Calculated properties

r2SCAN+rVV10 run on alpha-GeSe, (201)-oriented surface, Se-terminated, with Se and 2 Ge beneath finished: outer atoms move out from slab middle (Se) = 0.04 Å
r2SCAN run on scandium palladium sulfide ScPd₅S (No. 123), (101)-oriented surface, terminated by half a plane of Pd, with Pd and Pd beneath finished: outer atoms move out from slab middle (Pd) = -0.27 Å
r2SCAN run on gadolinium zinc oxide Gd₂ZnO₄ (No. 12), (001)-oriented surface, O-terminated, with Gd beneath finished: outer atoms move out from slab middle (O) = -0.08 Å
r2SCAN+rVV10 run on thallium terbium selenide TlTbSe₂ (No. 166), (0001)-oriented surface, terminated by half a plane of Tl, with Se beneath finished: outer atoms move out from slab middle (Tl) = -0.38 Å
r2SCAN run on manganese aluminum silicide Mn₃Al₂Si₃ (No. 2), (010)-oriented surface, Si-terminated, with MnAl₂ beneath finished: outer atoms move out from slab middle (Si) = -0.13 Å
r2SCAN+rVV10 run on Ba2SiSe4 (P21/m), (10-1) surface, ending in Ba over Se finished: outer atoms move out from slab middle (Ba) = -0.23 Å
r2SCAN run on niobium nickel silicide Nb₆Ni₁₆Si₇ (No. 225), (100)-oriented surface, terminated by half a plane of Si, with Nb beneath finished: outer atoms move out from slab middle (Si) = -0.25 Å
r2SCAN run on scandium bismuth sulfide Sc₄BiS₂ (No. 63), (001)-oriented surface, terminated by half a plane of ScBi, with Sc beneath finished: outer atoms move out from slab middle (Sc) = -0.10 Å, outer atoms move out from slab middle (Bi) = -0.13 Å
r2SCAN run on uranium ruthenium antimonide URuSb₂ (No. 129), (100)-oriented surface, URuSb₂-terminated, with URuSb₂ beneath finished: outer atoms move out from slab middle (U) = -0.12 Å, outer atoms move out from slab middle (Ru) = -0.29 Å
r2SCAN run on platinum silver boride PtAgB (No. 166), (0001)-oriented surface, Ag-terminated, with Pt beneath finished: outer atoms move out from slab middle (Ag) = -0.03 Å
r2SCAN+rVV10 run on thallium platinum chloride Tl₂PtCl₆ (No. 225), (111)-oriented surface, TlCl₃-terminated, with Pt beneath finished: outer atoms move out from slab middle (Cl) = 0.01 Å, outer atoms move out from slab middle (Tl) = -0.26 Å
r2SCAN+rVV10 run on ordered GeTe₀.₅Se₀.₅ (No. 26), (010)-oriented surface, GeTe-terminated, with GeSe beneath finished: outer atoms move out from slab middle (Ge) = -0.40 Å, outer atoms move out from slab middle (Te) = 0.00 Å
r2SCAN run on Ba2Cu2O3 (C2/m), (100) surface, ending in O over Ba finished: outer atoms move out from slab middle (O) = -0.17 Å
r2SCAN run on Lu6Ge4O17 (P2/c), (10-2) surface, ending in O over half a plane of O and Lu finished: outer atoms move out from slab middle (O) = 0.01 Å
r2SCAN run on La4PdO7 (C2/m), (010) surface, ending in La4PdO7 over La4PdO7 finished: outer atoms move out from slab middle (La) = -0.11 Å, outer atoms move out from slab middle (Pd) = -0.13 Å
r2SCAN+U run on magnesium nickel oxide Mg₂NiO₄ (No. 74), (110)-oriented surface, terminated by half a plane of Mg, with MgNiO₄ beneath finished: outer atoms move out from slab middle (Mg) = -0.80 Å
r2SCAN run on cubic AlF₃, (110)-oriented surface, terminated by half a plane of F, with AlF beneath finished: outer atoms move out from slab middle (F) = 0.21 Å
r2SCAN+rVV10 run on barium iron selenide Ba₄Fe₃Se₁₀ (No. 14), (010)-oriented surface, Se-terminated, with half a plane of Fe, Se, Se, Ba, Ba and Fe beneath finished: outer atoms move out from slab middle (Se) = -0.12 Å
r2SCAN run on intermetallic Ho₂Al (No. 62), (101)-oriented surface, Ho-terminated, with Al and 2 Ho beneath finished: outer atoms move out from slab middle (Ho) = -0.07 Å
r2SCAN run on D019 La₃Al, (101̄0)-oriented surface, terminated by 2 La, with Al beneath finished: outer atoms move out from slab middle (La) = -0.13 Å
r2SCAN+U run on Ba2CoF6 (I4/mmm), (102) surface, ending in half a plane of F over Ba finished: outer atoms move out from slab middle (F) = -0.39 Å
r2SCAN run on intermetallic Au₂Al₂Sn (No. 194), (0001)-oriented surface, terminated by half a plane of Sn, with Au beneath finished: outer atoms move out from slab middle (Sn) = -0.25 Å
r2SCAN run on intermetallic Zr₄NbGa₃ (No. 140), (101)-oriented surface, Zr-terminated, with Ga beneath finished: outer atoms move out from slab middle (Zr) = -0.22 Å
r2SCAN run on ordered Sr₀.₅Ca₁.₅Sn (No. 26), (010)-oriented surface, Ca-terminated, with Sn beneath finished: outer atoms move out from slab middle (Ca) = -0.31 Å